Formula	Symmetry	Method	Electronic specific heat coefficient [mJ/(mol K²)]
L12 TiIr3	Pm-3m	PBEsol+DMFT	7.016